First-principles data

Ta2CrCo20B6 (space group Fm-3m) by r2SCAN meta-GGA (remark: the magnetic order is undecided) -> total magnetic moment 17.95 μB/formula unit
MnIrGa (space group P3m1) by DFT (PBE) -> total magnetic moment 0.00 μB/formula unit
Cd5Te4Se (space group Imm2) by r²SCAN+rVV10 -> total magnetic moment 0.00 μB/formula unit
Co2V2O7 (space group P2_1/c) by r²SCAN+U -> total magnetic moment 0.00 μB/formula unit
Ag6Mg3Ge4O12 (space group C2/m) by r2SCAN meta-GGA -> total magnetic moment 0.00 μB/formula unit
PdCo (space group R-3m) by AM05 (remark: not the ground state) -> total magnetic moment 0.00 μB/formula unit
PVO4 (space group I4_1/amd) by r²SCAN+SOC (remark: another spin order may be lower) -> total magnetic moment 2.00 μB/formula unit
LiNi6Si4 (space group P-6m2) by r2SCAN meta-GGA -> total magnetic moment 0.00 μB/formula unit
Ho3Sc2Al4 (space group P6_3/mcm) by r2SCAN meta-GGA (remark: 4f moments left out) -> total magnetic moment 0.87 μB/formula unit
PuRu (space group Pm-3m) by DFT-LDA -> total magnetic moment 4.36 μB/formula unit
CuAuTa2Se5 (space group P3m1) by r²SCAN+rVV10 -> total magnetic moment 0.00 μB/formula unit
MgNiO2 (space group R-3m) by r²SCAN+U (remark: the magnetic order is undecided) -> total magnetic moment 2.0 μB/formula unit